Calculated properties

a photovoltaic cell's simulation (drift-diffusion, with HSE06's gap and AMSET on r2SCAN's bands) predicts that CuGa3P2Se2 (P-4m2) has an optical-to-electrical conversion efficiency under 405 nm laser irradiation of 34.1 %, a fill factor under 405 nm laser illumination of 86 %, an Isc per watt of incident laser power at 405 nm of 316 mA/W and a Voc (405 nm laser) of 1.26 V.